DFT results

r2SCAN+rVV10 run on barium triselenide (101) (P4̄2₁m) covered by gallium germanium telluride (0001) (R3̄m), fit 2 finished: work of interfacial separation = 0.291 J/m^2, minimum interfacial distance = 3.31 angstrom, interface dipole = 0.132 eV
r2SCAN+rVV10 run on CoPt (001) (P4/mmm) covered by ZrIr₃ (100) (Pm3̄m) finished: work of interfacial separation = 6.24 J/m^2, minimum interfacial distance = 2.56 angstrom, contact potential difference (CPD) = 0.65 eV
r2SCAN+rVV10 run on I-4 Cu2ZnGeTe4(001) on I4/mmm Ba2SnO4(001) finished: work of interfacial separation = 0.93 J/m^2, minimum interfacial distance = 1.86 angstrom, interface dipole = 2.91 eV
r2SCAN+rVV10 run on indium monoselenide (0001) (R3m) covered by hafnium disulfide (0001) (P3̄m1) finished: work of interfacial separation = 0.239 J/m^2, minimum interfacial distance = 3.49 angstrom, interface dipole = 0.0967 eV
r2SCAN+rVV10 run on RbLaSe₂ (101̄4) (R3̄m) covered by lanthanum fluorosulfide (001) (P4/nmm) finished: work of interfacial separation = 0.479 J/m^2, minimum interfacial distance = 3.04 angstrom, interface dipole = 0.566 eV
r2SCAN+rVV10 run on titanium diantimonide (110) (I4/mcm) covered by molybdenum dioxide (010) (P2₁/c) finished: work of interfacial separation = 2.36 J/m^2, minimum interfacial distance = 2.08 angstrom, contact potential difference (CPD) = 1.43 eV
r2SCAN+rVV10 run on indium phosphate (011) (Cmcm) covered by AlGaN₂ (100) (Pmc2₁) [wurtzite (11-20)] finished: work of interfacial separation = 1.73 J/m^2, minimum interfacial distance = 1.80 angstrom, interface dipole = -1.38 eV
r2SCAN+rVV10 run on rubidium bromide (100) (Fm3̄m) covered by InGaO₃ (101̄2) (P6₃/mmc) finished: work of interfacial separation = 0.39 J/m^2, minimum interfacial distance = 2.72 angstrom, interface dipole = 0.98 eV